Simulation summary

r2SCAN+rVV10 and HSE06 gives C10H8MnN6O4S2 (space group P-1, no. 2) a centre of the most intense infrared absorption band of 2064 1/cm, an integrated molar absorption coefficient of the strongest IR band of 3832 km/mol, a total infrared intensity of 12935 km/mol and a highest polar LO phonon frequency of 3233 1/cm.
r2SCAN gives B2CS (space group I-42d, no. 122) a centre of the most intense infrared absorption band of 967 1/cm, an integrated molar absorption coefficient of the strongest IR band of 1226 km/mol, a total infrared intensity of 2424 km/mol and a highest polar LO phonon frequency of 1064 1/cm.
r2SCAN+rVV10 and r2SCAN predicts that AgGaMg2Te4 (space group I-42m, no. 121) has a centre of the most intense infrared absorption band of 250 1/cm, an integrated molar absorption coefficient of the strongest IR band of 640 km/mol, a total infrared intensity of 1545 km/mol and a highest polar LO phonon frequency of 287 1/cm.
r2SCAN predicts that F7LaTi (space group P21/c, no. 14) has a centre of the most intense infrared absorption band of 542 1/cm, an integrated molar absorption coefficient of the strongest IR band of 1089 km/mol, a total infrared intensity of 4665 km/mol and a highest polar LO phonon frequency of 699 1/cm.
r2SCAN and HSE06 predicts that MnNdOP (space group P4/nmm, no. 129) has a centre of the most intense infrared absorption band of 360 1/cm, an integrated molar absorption coefficient of the strongest IR band of 1203 km/mol, a total infrared intensity of 2821 km/mol and a highest polar LO phonon frequency of 556 1/cm.
r2SCAN predicts that Ca2O8Sn3 (space group P63mc, no. 186) has a centre of the most intense infrared absorption band of 404 1/cm, an integrated molar absorption coefficient of the strongest IR band of 2285 km/mol, a total infrared intensity of 8042 km/mol and a highest polar LO phonon frequency of 662 1/cm.
r2SCAN gives MgGaAlO4 (space group P4122) a centre of the most intense infrared absorption band of 388 1/cm, an integrated molar absorption coefficient of the strongest IR band of 953 km/mol, a total infrared intensity of 4613 km/mol and a highest polar LO phonon frequency of 785 1/cm.
r2SCAN+U and HSE06 gives Ba2O6WY (space group C2/m, no. 12) a centre of the most intense infrared absorption band of 575 1/cm, an integrated molar absorption coefficient of the strongest IR band of 1875 km/mol, a total infrared intensity of 11474 km/mol and a highest polar LO phonon frequency of 748 1/cm.
r2SCAN+U and HSE06 predicts that CaCoF4 (space group I41/a, no. 88) has a centre of the most intense infrared absorption band of 403 1/cm, an integrated molar absorption coefficient of the strongest IR band of 457 km/mol, a total infrared intensity of 1510 km/mol and a highest polar LO phonon frequency of 524 1/cm.
r2SCAN predicts that SiO2 (space group C2221) has a centre of the most intense infrared absorption band of 1083 1/cm, an integrated molar absorption coefficient of the strongest IR band of 613 km/mol, a total infrared intensity of 2495 km/mol and a highest polar LO phonon frequency of 1283 1/cm.
r2SCAN predicts that BO4V (space group I-4, no. 82) has a centre of the most intense infrared absorption band of 794 1/cm, an integrated molar absorption coefficient of the strongest IR band of 5526 km/mol, a total infrared intensity of 10618 km/mol and a highest polar LO phonon frequency of 1129 1/cm.